Simulation summary

We ran the RPA on a reaction (on r²SCAN's orbitals) on Zr2Rh3Si4 (space group Cmce) and found that its energy given off on taking up N2 by the RPA is 3.80 eV per molecule.